crystal & space group & case & measured & theory & result \\
\hline
Be2CdZnSe2S2 & C2 & - & - & PBEsol & lowest optical phonon at the zone centre (negative if imaginary) 86.82 cm⁻¹; mean electronic relative permittivity 6.374; long-wavelength refractive index (mean over directions) 2.525 \\
Ni2NbBO6 & #62 & - & - & r2SCAN+U & field gradient Vzz (Ni) -0.87 ×10²¹ V/m²; field gradient's asymmetry (Ni) 0.95; quadrupole coupling size (Ni) 3.40 MHz; highest NQR line (Ni) 1.94 MHz; field gradient Vzz (Nb) 9.60 ×10²¹ V/m²; field gradient's asymmetry (Nb) 0.74 \\
VO2 & Cc & - & VO2 (P21/c): formation enthalpy = -713 kJ/mol (298 K) & r2SCAN+U & formation energy -2.38 eV/atom \\
ScNi4Si2 & #136 & - & - & r2SCAN & colour CIELAB (L*) 79; colour CIELAB (a*) 0.00; colour CIELAB (b*) 9; colour CIELAB (C*) 9 \\
ilmenite-type zinc metagermanate & - & - & - & LDA & formation energy -1.87 eV/atom \\
KTi8O16 & #2 & - & - & r2SCAN+U & magnetisation 0.038 T; spin polarisation at Fermi level 100 % \\
K2(AsF6)F2 & #12 & - & - & r2SCAN shifted to the HSE06 gap & refractive index at long wavelengths 1.38; electronic permittivity 1.90; refractive index at 589 nm 1.39; birefringence at long wavelengths 0.130; birefringence at 589 nm 0.151; Abbe number 43 \\
Pt3Se4Te2 & #156 & at 0.5 GPa & - & HSE06+D3(BJ) & density of states within about 0.2 eV of the Fermi level 0.236 states/eV per atom \\
Mg3Zn2O5 & R-3m & +1.6% biaxial strain in the (0001) plane & - & r2SCAN & strain normal to the (0001) plane -0.846 % \\
CuFeAlO4 & #4 & - & - & HSE06 & electronic permittivity 4.47; refractive index 2.11; birefringence 0.089; reflectance below the gap 0.128; electronic polarisability 8.89 Å³ per formula unit \\
PdTi15S32 & #160 & (10-14) surface & - & r2SCAN & surface energy 0.61 J/m2 \\
Ag2ZrTe3 & #12 & - & - & HSE06 & calculated least direct gap 1.08 eV; calculated band gap with spin-orbit coupling 0.77 eV; calculated least direct gap with spin-orbit coupling 0.98 eV \\